Simulation summary

formula; space group; system; method; result
silver copper aluminum telluride AgCuAl2Te4; I-42m, no. 121; hole carriers; HSE06 with spin–orbit coupling; "highest power factor normalised by the relaxation time at 300 K with a Seebeck coefficient of magnitude no less than 100 microvolts per K 5.2 ×10¹⁰ W/(m K² s); highest power factor normalised by the relaxation time at 600 K with a Seebeck coefficient of magnitude no less than 100 microvolts per K 21 ×10¹⁰ W/(m K² s)"
rosiaite-type lead metaantimonate; -; electron transport; r2SCAN with spin–orbit coupling; "maximum PF/τ at 300 K 2.7 ×10¹⁰ W/(m K² s); maximum PF/τ at 600 K 7.2 ×10¹⁰ W/(m K² s); maximum PF/τ at 900 K 13 ×10¹⁰ W/(m K² s)"
Ba2Ge5Si3O18; P-6; electrons; r2SCAN with spin–orbit coupling; "maximum PF/τ at 300 K 2.9 ×10¹⁰ W/(m K² s); maximum PF/τ at 600 K 7.7 ×10¹⁰ W/(m K² s); maximum PF/τ at 900 K 13 ×10¹⁰ W/(m K² s)"
potassium aluminum telluride KAlTe2; I4/mcm, no. 140; electron transport; HSE06 with spin–orbit coupling; "maximum PF/τ at 300 K 7.4 ×10¹⁰ W/(m K² s); maximum PF/τ at 600 K 22 ×10¹⁰ W/(m K² s); maximum PF/τ at 900 K 35 ×10¹⁰ W/(m K² s)"